With r²SCAN+rVV10, we obtain for CsEuMgSe3 [Cmcm] an E_above_hull of 54 meV atom⁻¹, a cohesion energy of 3.85 eV/atom, a density of states at the Fermi level of 0.41 per eV per atom, an unenhanced Sommerfeld coefficient γ of 5.76 mJ/(mol K²) and a volumetric mass density of 4.69 g/cm3.